revPBE run on rutile magnesium fluoride in No. 136 (remark: the highest polar mode's) finished: zone-center transverse-optic mode frequency ω_TO = 406 cm⁻¹